DFT results

Mg2GeSe4 [#62] by r2SCAN -> rigidity modulus 25.5 GPa, Young's modulus 64.9 GPa, Poisson ratio (ν) 0.27, crystallographic density D_x 4.32 g/cm3, hydrostatic bulk modulus 47.3 GPa, Ranganathan–Ostoja-Starzewski anisotropy index 0.34
LaPdPtGa [#187] by r2SCAN -> bulk modulus K 103 GPa
MgZrNi10 [#47] by r²SCAN+SOC -> MAE density 0.37 MJ/m³, magnetocrystalline anisotropy field μ₀H_A 3.1 T, dimensionless magnetic hardness (κ) 2.26, upper bound on (BH)_max 18 kJ/m³, μ₀M_spin 0.30 T
K2GaNpCl6 [#146] by r²SCAN+rVV10 shifted to the HSE06 gap -> photon energy at which the direct absorption coefficient reaches 1 μm⁻¹ 3.85 eV, theoretical onset–gap separation (E_onset − E_gap) 0.20 eV, photon energy at which the direct absorption coefficient reaches 10 μm⁻¹ 4.80 eV, direct optical absorption coefficient α at λ = 589 nm 0.00 per μm, ideal solar cell efficiency η (thickness L = 0.5 μm, direct absorption) 0.2 %
Au8Ga2Sn [#12] by r2SCAN -> average Au Bader charge -0.31 e, average Ga Bader charge 0.79 e, average Sn Bader charge 0.87 e
HfTcRuSb [#216] by HSE06 -> theoretical E_g (direct) 0.23 eV, theoretical band-gap energy (incl. SOC) 0.21 eV, theoretical smallest same-k valence-to-conduction gap with SOC 0.21 eV
Ba4Ag [#221] by r2SCAN -> unscreened free-electron (Drude) plasma energy 1.99 eV, lowest volume plasmon energy E_p 5.04 eV, plasmonic quality factor −ε_1/ε_2 at 633 nm 1.3, opaque-surface solar absorptance α_sol 39 %, visible transmittance T_vis at a film thickness of 10 nm 56 %, average interband contribution to Im(ε) in the 800–2500 nm range 26
BiMgRuO6 [P-31c] by r2SCAN -> mean atomic volume 11.9 Å³ per atom
Cu6ZnGa [#187], neutral interstitial H atom, simulation box of 24 atoms by HSE06 -> average DOS within approximately ±0.4 eV of the Fermi level 0.226 states/eV per atom
AgZnGa3 [Cmcm] by r2SCAN -> silver electric field gradient (V_zz) 3.69 ×10²¹ V/m², (V_xx − V_yy)/V_zz at the Ag site 0.06, zinc electric field gradient (V_zz) 2.93 ×10²¹ V/m², (V_xx − V_yy)/V_zz at the Zn site 0.04, magnitude of the Zn quadrupole coupling constant 8.65 MHz, position of the highest-frequency peak in the zinc NQR spectrum 2.59 MHz
SrYCuSe3 [#63] by r2SCAN -> electron density-of-states effective mass 0.72 m_e, effective DOS N_c (T = 300 K) 1.5e+19 per cm³, energy separation between the two lowest conduction bands 0.37 eV, hole effective mass m_p* 0.91 m_e, density of states effective mass of holes 1.2 m_e, effective density of states in the valence band at 300 K 3.1e+19 per cm³
MnAu6Zn8 [#148] by r2SCAN -> total DOS at the Fermi energy calculated with SOC 0.32 per eV per atom
Sr2NiRhGa4 [#38] by r2SCAN -> Sr-4d N(E_F) per eV per Sr atom 0.38, Ni-3d N(E_F) per eV per Ni atom 0.46, Rh-4d N(E_F) per eV per Rh atom 0.50, Ga-4s N(E_F) per eV per Ga atom 0.041, Ga-4p N(E_F) per eV per Ga atom 0.40
CaPtGe [#44] by r2SCAN -> hyperbolic spectral bandwidth Δ(ħω) 0.40 eV, average interband contribution to Im(ε) in the 800–2500 nm range 17
Mn3Co [#187] by PBEsol+DMFT -> largest screened d-shell local moment in the paramagnetic phase 0.441 Bohr magnetons, largest instantaneous d-shell moment m_inst 2.090 Bohr magnetons, mass enhancement m*/m 1.531
Sc4Ni3Pd [#166] by r2SCAN -> ΔE_f -0.57 eV atom⁻¹